compound & space group & theory & result \\
\hline
NaTl-type GaLi & - & r2SCAN & Drude plasma energy ħω_p averaged over directions 1.990 eV; orientation-averaged ρλ product 77.52 10⁻¹⁶ Ω m² \\
CuLaSi & P6$_{3}$/mmc, hexagonal & r2SCAN & Drude plasma energy ħω_p averaged over directions 2.306 eV; intraband plasma frequency ω$_{p}$ (E ∥ ab) 2.650 eV; intraband plasma energy for polarisation parallel to the c axis 1.379 eV; orientation-averaged ρλ product 41.75 10⁻¹⁶ Ω m²; basal-plane resistivity scaling figure of merit (ρ$_{0λ}$) 33.54 10⁻¹⁶ Ω m²; ρλ product along [001] 81.74 10⁻¹⁶ Ω m² \\